C15 ZrMo2 [Fd-3m] was studied in DFT-r2SCAN, where its Fermi velocity (RMS average) equals 6.00 10⁵ m/s.
cubic WCoSn [F-43m, cubic] was studied in DFT-r2SCAN, where its Fermi velocity (RMS average) equals 1.85 10⁵ m/s, its a-axis plasma frequency equals 2.91 eV, its plasma frequency for light polarized along b equals 2.91 eV and its intraband plasma frequency for c-axis polarisation equals 2.91 eV.